DFT results

DFT (r2SCAN) run on In2K [Imma] finished: theoretical density = 4.66 g/cm3, cohesive energy = 2.16 eV/atom, DOS at the Fermi level = 0.63 per eV per atom
DFT (r2SCAN) run on ZnAuK [P4/nmm] finished: theoretical density = 6.28 g/cm3, cohesive energy = 2.18 eV/atom, DOS at the Fermi level = 0.37 per eV per atom
DFT (r2SCAN) run on Ga2Pt3Y [P6/mmm] finished: theoretical density = 12.83 g/cm3, cohesive energy = 5.44 eV/atom, DOS at the Fermi level = 0.29 per eV per atom
DFT (r2SCAN) run on Al3Li4H13 [I-43m] finished: theoretical density = 0.85 g/cm3, energy relative to competing phases = 63 meV atom⁻¹, cohesive energy = 2.56 eV/atom
r2SCAN+rVV10 run on Pt3Ac5 [P63/mcm] finished: theoretical density = 11.58 g/cm3, energy relative to competing phases = 59 meV atom⁻¹, cohesive energy = 5.59 eV/atom, DOS at the Fermi level = 0.87 per eV per atom
PBE+U run on CrCuF6 [P2/c] finished: theoretical density = 3.94 g/cm3
DFT (r2SCAN) run on yttrium oxyselenide (Y2O2Se) [P-3m1] finished: theoretical density = 5.54 g/cm3, energy relative to competing phases = -87 meV atom⁻¹, cohesive energy = 6.71 eV/atom
r2SCAN+U run on LaCoAlCmO6 [P21] finished: theoretical density = 8.71 g/cm3, energy relative to competing phases = 22 meV atom⁻¹